Simulation summary

AgHgNiF$_{6}$ [C2/c] by r2SCAN+U => magnetic moment per formula unit 0.00 μB
DyCuAl$_{3}$ [I4mm] by GGA-PBEsol (remark: 4f moments left out) => magnetic moment per formula unit 0.00 μB
TmCd$_{3}$ [Pm$\bar{3}$m] by rMS-RPBEl (remark: another spin order may be lower) => magnetic moment per formula unit 1.34 μB
LiGa4VO8 [C2/m] by r2SCAN+U => magnetic moment per formula unit 0.00 μB